DFT results

| crystal | theory | binding energy per unit area [meV Å⁻²] | van der Waals gap [Å] | interface dipole [eV] |
|---|---|---|---|---|
| Mg(OH)$_{2}$/WSi$_{2}$N$_{4}$ bilayer | r²SCAN+rVV10 | 16.0 | 2.36 | 0.0263 |
| ZrSeS/PtSe$_{2}$ bilayer | r²SCAN+rVV10 | 14.35 | 3.342 | 0.07 |
| GaTe on ZrS3 | r²SCAN+rVV10 | 14.3 | 3.63 | -0.0789 |
| WS2 on ZrNI | r²SCAN+rVV10 | 16.5 | 3.62 | 0.0713 |
| YOBr/BiOBr bilayer | r²SCAN+rVV10 | 10.6 | 3.47 | -0.0158 |
| WS$_{2}$/Cu$_{2}$WS$_{4}$ bilayer | r²SCAN+rVV10 | 14.58 | 3.288 | -0.007 |
| GaS on HfNBr | r²SCAN+rVV10 | 13.4 | 3.55 | 0.0334 |
| BN/HfNCl bilayer | r²SCAN+rVV10 | 15.0 | 3.38 | -0.0197 |